Simulation summary

Q: What does PBEsol, with the gap widened to HSE06's give for BeAl2SiN4 [I-42m]?
A: The high-frequency dielectric constant with the band gap corrected to the HSE06 value is 4.1 and the ε_static (Eg widened to the HSE06 value) is 8.4.

Task: estimate the PBEsol, with the gap widened to HSE06's result for CsRb(SH)2 [I4/m].
Answer: high-frequency dielectric constant with the band gap corrected to the HSE06 value 3.2 and ε_static (Eg widened to the HSE06 value) 9.7